triclinic LiHC$_{2}$O$_{2}$ (P$\bar{1}$) / HSE06 / electronic permittivity 2.58 / refractive index 1.60 / birefringence 0.287 / reflectance below the gap 0.054 / electronic polarisability 4.80 Å³ per formula unit
tetragonal intermetallic ScTa$_{4}$Fe$_{5}$ (P4/mmm) / r²SCAN / volume 15 Å³/atom
hexagonal La$_{3}$CuGeS$_{7}$ (P6$_{3}$), Mg$_{\mathrm{La}}$ defect, under the most favorable growth conditions for the defect / r2SCAN with HSE06 band edges (remark: further charges may be stable) / formation energy with Fermi level at valence band top (charge +1) 2.11 eV / formation energy with Fermi level at valence band top (charge 0) 1.68 eV / formation energy with Fermi level at valence band top (charge -1) 2.31 eV
LiH2PO3 (Pna21) / r2SCAN shifted to the HSE06 gap / refractive index at 589 nm (along a) 1.55 / refractive index at 589 nm (along b) 1.56 / refractive index at 589 nm (along c) 1.53; vs measured: LiH2PO3 (phase not stated): refractive index 1.57 (single crystal, at 530 nm, least principal value), refractive index 1.553 (single crystal, at 435 nm, middle principal value)